According to r2SCAN, Tl3AgCr4O14 (C2/c, no. 15) has an electron band mass of 9.80 m0.
At the r2SCAN level, KBC (P63/mmc, no. 194) shows an electron band mass of 0.30 m0.
According to r2SCAN, KSr(NH2)3 (P21/c, no. 14) has an electron band mass of 0.47 m0.
At the r2SCAN level, Y2W2O9 (P21/c) shows an electron band mass of 3.60 m0.
At the PBEsol level, LuGe2TaO8 (I-4, no. 82) shows an electron band mass of 1.18 m0.
At the r2SCAN-L level, LuTaN2O (Ima2, no. 46) shows an electron band mass of 0.44 m0.
According to r2SCAN+U, natrochalcite-type NaNi2H3S2O10 has an electron band mass of 14.00 m0.
According to LAK, Nb3VO10 (Pm, no. 6) has an electron band mass of 2.34 m0.
At the PBEsol level, GdSH (P-6m2, no. 187) shows an electron band mass of 0.66 m0.
At the r2SCAN level, Mg2V2O7 (P-1) shows an electron band mass of 12.00 m0.
According to r2SCAN+U, V3(PO4)4 (P21/c, no. 14) has an electron band mass of 3.90 m0.
According to r2SCAN+D3(BJ), Ga2STe2 (C2/m, no. 12) (+1.2% shear strain between [001] and [010]) (remark: doubtful) has an electron band mass of 0.30 m0.
According to r2SCAN+U+rVV10, LiWBr6 (C2/m, no. 12) has an electron band mass of 3.10 m0.
At the r2SCAN level, Au2Al2S2TeSe (P1, no. 1) shows an electron band mass of 0.58 m0.
According to r2SCAN+U, LaCe2O4I (P4/mmm, no. 123) has an electron band mass of 1.40 m0.
At the r2SCAN+rVV10 level, KCuIF (P3m1) shows an electron band mass of 0.27 m0.
At the r2SCAN level, BaTiGe2O7 (C2, no. 5) shows an electron band mass of 8.30 m0.
According to optPBE-vdW, La2Y3LuO9 (P3m1, no. 156) has an electron band mass of 1.06 m0.
At the r2SCAN+U+rVV10 level, RbKMnCl6 (P312, no. 149) shows an electron band mass of 8.90 m0.
At the HSE06 level, RaAgSCl (P4/nmm, no. 129) shows an electron band mass of 0.27 m0.
According to r2SCAN, kesterite Cu2ZnSiS4 (I-4) (on the lattice of Cu2ZnGeS4) has an electron band mass of 0.23 m0.
At the r2SCAN+rVV10 level, TlCu2HfBr8 (P-1, no. 2) shows an electron band mass of 4.00 m0.
At the HSE06 with spin-orbit coupling where it matters, over all directions level, Sr2La2MgTi3O12 (P1, no. 1) (carriers: electrons) shows an electron band mass of 0.89 m0.
According to r2SCAN, Rb3YPu2O9 (P3m1, no. 156) has an electron band mass of 15.00 m0.
According to r2SCAN, LiSeAsS (Cm, no. 8) (+0.5% biaxial strain in the (100) plane) (remark: doubtful) has an electron band mass of 0.12 m0.
At the PBEsol level, Rb2SrSnTe4 (I-42m) shows an electron band mass of 0.36 m0.
At the r2SCAN+rVV10 level, Cs2CuAuI6 (I4/mmm, no. 139) shows an electron band mass of 0.46 m0.
According to rVV10, Zr2Sn2S7Se (P3m1, no. 156) has an electron band mass of 0.57 m0.
At the r2SCAN level, Cu4ZnCdSi2S4Se4 (P1) (+1% uniaxial strain along [010]) shows an electron band mass of 0.17 m0.
According to r2SCAN+rVV10, BaSrCdSbP (Cmc21, no. 36) has an electron band mass of 0.24 m0.
At the r2SCAN level, Ra2MgMoO6 (Fm-3m) shows an electron band mass of 1.20 m0.
At the r2SCAN+rVV10 level, Rb6HgS4 (P63mc, no. 186) shows an electron band mass of 0.38 m0.